Simulation summary

According to r2SCAN+DMFT at 600 K, paramagnetic, CrF3O3RbV (P21/m) (double counting: following, kelvin: 600) has a calculated paramagnetic-phase band gap from dynamical mean-field theory of 2.4 eV, a maximum persistent local magnetic moment along one axis in the paramagnetic state (DMFT) of 2.90 μ_B and a largest DMFT instantaneous local moment m$_{inst}$ along the spin quantisation axis of 3.00 μ_B.
At the r2SCAN+rVV10 level, Y$_8$SbAs$_3$Te$_4$ (R$\bar{3}$m, #166) shows an average Bader volume of Y of 16.5 Å³, an average Bader volume of Sb of 39.7 Å³, an average Bader volume of As of 34.5 Å³ and an average Bader volume of Te of 40.6 Å³.
At the r2SCAN with HSE06 band edges level, substitutional Si on the Sb site in Ba$_2$NdSbO$_6$ (R$\bar{3}$, #148) (in the growth that favours it most) (remark: further charges may be stable) shows a ΔE$_f$(q = 0) with the Fermi energy at the VBM of 3.45 eV and a ΔE$_f$(q = -1) with the Fermi energy at the VBM of 4.97 eV.
According to r2SCAN meta-GGA, RbAg3Te2 (P-3m1) (+1.6% biaxial strain in the (0001) plane, other dimensions held) has a lowest q = 0 optical phonon frequency ν$_{opt}$ (minus sign if imaginary) of 37.92 cm^-1, an average high-frequency dielectric constant of 4.905, a static refractive index n(0) averaged over directions of 2.215 and a linear birefringence (e-ray index minus o-ray index) of -0.145.
At the r2SCAN meta-GGA level, Pd$_9$PtAu$_2$ (P4/mmm, #123) shows a total magnetic moment per atom of 0.2 μ_B/atom.
At the r2SCAN meta-GGA level, Y$_3$MgIr$_2$ (P4/mmm, #123) shows a hyperbolic window width of 0.00 eV and a mean imaginary dielectric constant ε₂ due to interband transitions at wavelengths of 800 to 2500 nm of 33.
At the r2SCAN+rVV10 level, gallium(III) selenide (I4$_1$md, #109) shows a mean Bader effective charge Q$_B$ of Ga of 1.06 e and a mean Bader effective charge Q$_B$ of Se of -0.71 e.
According to r2SCAN meta-GGA, Sc$_6$Ni$_2$Sn (Immm, #71) has a ρλ product along the least favorable axis of 77.7 ×10⁻¹⁶ Ω m².
According to PBEsol with the gap of HSE06, with independent particles, Ti$_2$Pt$_2$AlSb (I$\bar{4}$2d, #122) (gap: HSE06, wavelength: 365, period: 100, width: 30, height: 150) has a 365 nm refractive index (RI) of the film of 2.96 and a 365 nm k value of the film of 2.95.
At the HSE06+D3 level, BaGeN$_2$ (I$\bar{4}$2d, #122) shows a calculated E$_g$^dir of 4.00 eV, a calculated fundamental gap including spin–orbit effects of 3.71 eV, a density of 6.53 g/cm^3 and a ΔE vs. competing phases of 42 meV atom⁻¹.
At the r2SCAN+rVV10 level, BiSb (R-3m) shows an unscreened free-carrier plasma energy ħω_p of 1.90 eV, a lowest-energy plasmon of 14.82 eV, a −Re(ε)/Im(ε) at a wavelength of 633 nm of 0.15, a total solar absorptance of an opaque surface of 28 %, a fraction of daylight transmitted by a 10-nm-thick film of 8 % and a hyperbolic window width of 0.00 eV.
At the DFT (PBEsol) level, AgTlVF$_6$ (F$\bar{4}$3m, #216) (-1.5% biaxial strain in the (111) plane) shows a cell volume per atom of 17 Å³ per atom.